Calculated properties

[r2SCAN] hexagonal AlAgZr (P-62m), using the ZrPtAl cell parameters (remark: doubtful: it relaxed to a cell whose proportions differ from the given one's by over 8%): calculated band gap E_g = 0.0 eV
[HSE06] trigonal SnRh2Tl2S6 (P-31m): calculated band gap E_g = 1.1 eV